Calculated properties

| compound | space group | theory | calculated energy band gap [eV] |
|---|---|---|---|
| KLaPuCl₆ | P-31c, #163 | r2SCAN+U | 0.72 |